According to r²SCAN, Rb<sub>2</sub>NaCaF<sub>6</sub> (Fm-3m, no. 225) (under an applied pressure of 12 GPa) has a lowest optical phonon at the zone centre (negative if imaginary) of -49.07 cm⁻¹. At the HSE level, Ca2Mg2Au4AlGa (C222) (-4.5% biaxial strain in the (010) plane) shows a lowest optical phonon at the zone centre (negative if imaginary) of 22.54 cm⁻¹. According to r²SCAN, YSc<sub>2</sub>In<sub>2</sub>N<sub>5</sub> (R-3m, no. 166) (-0.75% (0001) biaxial strain) has a lowest optical phonon at the zone centre (negative if imaginary) of 82.55 cm⁻¹, a mean lattice thermal conductivity at 300 K of 11.01 W/(m K), a lattice thermal conductivity across the c axis at 300 K of 12.87 W/(m K), a lattice thermal conductivity along the c axis at 300 K of 7.313 W/(m K) and a mean lattice thermal conductivity at 300 K with a single isotope of each element of 11.03 W/(m K). At the LDA level, GaBAsSb (Pmm2, no. 25) shows a lowest optical phonon at the zone centre (negative if imaginary) of 73.25 cm⁻¹. At the GGA-PBEsol level, Mo2RuNi (Pmm2) shows a lowest optical phonon at the zone centre (negative if imaginary) of 72.53 cm⁻¹, an electron-phonon coupling constant λ of 0.868 and an electrons' mean free path at 300 K of 2.753 nm. At the GGA-PBEsol level, In<sub>2</sub>TaNbO<sub>8</sub> (P2, no. 3) (-1.5% (010) biaxial strain) shows a lowest optical phonon at the zone centre (negative if imaginary) of 112.3 cm⁻¹, a mean electronic relative permittivity of 5.118 and a long-wavelength refractive index (mean over directions) of 2.262. At the HSE level, BiNbO<sub>4</sub> (C2/c, no. 15) (+2% (001) biaxial strain) shows a lowest optical phonon at the zone centre (negative if imaginary) of 36.00 cm⁻¹. At the r²SCAN level, ordered In<sub>0.25</sub>Al<sub>0.75</sub>Sb (I-42m, no. 121) (-1% (100) biaxial strain) shows a lowest optical phonon at the zone centre (negative if imaginary) of 58.75 cm⁻¹, a mean electronic relative permittivity of 11.02 and a long-wavelength refractive index (mean over directions) of 3.320. According to PBE0, K<sub>2</sub>TeCl<sub>4</sub> (I4/mmm, no. 139) has a lowest optical phonon at the zone centre (negative if imaginary) of 44.44 cm⁻¹. At the r²SCAN level, LuTi<sub>2</sub>TaO<sub>8</sub> (I-4m2, no. 119) shows a lowest optical phonon at the zone centre (negative if imaginary) of 108.1 cm⁻¹, a mean lattice thermal conductivity at 300 K of 2.953 W/(m K), a lattice thermal conductivity across the c axis at 300 K of 2.808 W/(m K), a lattice thermal conductivity along the c axis at 300 K of 3.241 W/(m K) and a mean lattice thermal conductivity at 300 K with a single isotope of each element of 2.954 W/(m K). Experiment gives unstrained SrMoO4 (I41/a) a refractive index of 1.91 (at 589 nm). At the r²SCAN level, scheelite-type SrMoO<sub>4</sub> (-0.75% (001) biaxial strain) shows a lowest optical phonon at the zone centre (negative if imaginary) of 93.77 cm⁻¹, a mean electronic relative permittivity of 3.475, a long-wavelength refractive index (mean over directions) of 1.864 and a birefringence (extraordinary less ordinary index) of 0.005. At the HSE level, Al<sub>2</sub>PAsO<sub>8</sub> (Cmmm, no. 65) (applied [001]–[100] shear of +3.6%) shows a lowest optical phonon at the zone centre (negative if imaginary) of 192.5 cm⁻¹. At the HSE level, BaSiF<sub>6</sub> (R-3m, no. 166) (+3% [0001] uniaxial strain) shows a lowest optical phonon at the zone centre (negative if imaginary) of 34.87 cm⁻¹. According to r²SCAN, Mg<sub>3</sub>S<sub>2</sub>Se (Immm, no. 71) has a lowest optical phonon at the zone centre (negative if imaginary) of 125.9 cm⁻¹, a mean electronic relative permittivity of 5.178 and a long-wavelength refractive index (mean over directions) of 2.276. According to rVV10, VWSe3Te (P3m1) (on the lattice of TaWSe3Te) has a lowest optical phonon at the zone centre (negative if imaginary) of 17.78 cm⁻¹. At the r²SCAN level, BAl2N3 (Cc) (+1% biaxial strain in the (100) plane) shows a lowest optical phonon at the zone centre (negative if imaginary) of 258.5 cm⁻¹, a mean electronic relative permittivity of 4.505 and a long-wavelength refractive index (mean over directions) of 2.123. At the GGA-PBEsol level, ζ′-Au<sub>5</sub>Sn shows a lowest optical phonon at the zone centre (negative if imaginary) of 41.69 cm⁻¹. At the r²SCAN level, GaAl<sub>2</sub>P<sub>3</sub> (Immm, no. 71) shows a lowest optical phonon at the zone centre (negative if imaginary) of 94.26 cm⁻¹. According to SevenNet-l3i5 (machine-learned potential), Bi<sub>2</sub>Sn<sub>3</sub>As<sub>6</sub> (R3m, no. 160) has a lowest optical phonon at the zone centre (negative if imaginary) of -34.84 cm⁻¹. According to GGA-PBEsol, Mg4TeSe3 (Pm-3m) (-2% biaxial strain in the (111) plane) has a lowest optical phonon at the zone centre (negative if imaginary) of 49.65 cm⁻¹. According to GGA-PBEsol, CaPdGeSi2 (I4mm) has a lowest optical phonon at the zone centre (negative if imaginary) of 96.36 cm⁻¹. At the N12 level, NbAs (I41md) (+3.6% shear strain between [100] and [001]) shows a lowest optical phonon at the zone centre (negative if imaginary) of 155.9 cm⁻¹. At the r²SCAN level, Sc2Fe2Al (Immm) (remark: doubtful) shows a lowest optical phonon at the zone centre (negative if imaginary) of 142.2 cm⁻¹. At the MACE-MPA-0 (machine-learned potential) level, Al7P4As3 (R3m) shows a lowest optical phonon at the zone centre (negative if imaginary) of 47.64 cm⁻¹.